| Compound | Symmetry | Theory | Result |
|---|---|---|---|
| Sr2ThLi2Se5 | No. 12 | PBEsol | unit cell volume (20 atoms) 507.8 Å³ |
| In2Al2P3Sb | No. 8 | SevenNet-l3i5+D3(BJ) (machine-learned potential) | unit cell volume 395.2 Å³; number of atoms in the cell 16 |